## monoclinic Ba3Sn2As4 (C2/c, no. 15)
r2SCAN+rVV10 results
distance to the convex hull: 22 meV atom⁻¹
crystal binding energy relative to isolated atoms: 3.87 eV/atom
mass per unit volume: 5.24 g/cm^3
formation energy per atom including spin-orbit coupling: -1.000 eV/atom

## GaV2O6 (P42nm)
r2SCAN+U results
distance to the convex hull: 60 meV atom⁻¹
mass per unit volume: 5.05 g/cm^3

## FrTlTe2 (I4/mcm)
r2SCAN+rVV10 results
distance to the convex hull: 19 meV atom⁻¹
mass per unit volume: 6.91 g/cm^3
formation energy per atom including spin-orbit coupling: -0.656 eV/atom

## trigonal C4H6EuN3O7 (P3221, no. 154)
r2SCAN+rVV10 results
distance to the convex hull: 148 meV atom⁻¹
crystal binding energy relative to isolated atoms: 4.92 eV/atom
mass per unit volume: 2.80 g/cm^3

## monoclinic BiMgO2F (P21/m, no. 11)
r²SCAN results
distance to the convex hull: 37 meV atom⁻¹
crystal binding energy relative to isolated atoms: 4.46 eV/atom
mass per unit volume: 6.42 g/cm^3
formation energy per atom including spin-orbit coupling: -2.265 eV/atom

## monoclinic K2NaAcBr6 (P21/c, no. 14)
r2SCAN+rVV10 results
distance to the convex hull: 56 meV atom⁻¹
crystal binding energy relative to isolated atoms: 3.64 eV/atom
mass per unit volume: 3.87 g/cm^3
formation energy per atom including spin-orbit coupling: -2.065 eV/atom

## Mn2OF3 (Imma)
r2SCAN+U results
distance to the convex hull: 31 meV atom⁻¹
mass per unit volume: 4.24 g/cm^3

## cubic Cs2SrVI6 (Fm-3m, no. 225)
r2SCAN+U+rVV10 results
distance to the convex hull: 53 meV atom⁻¹
mass per unit volume: 4.43 g/cm^3
formation energy per atom including spin-orbit coupling: -1.492 eV/atom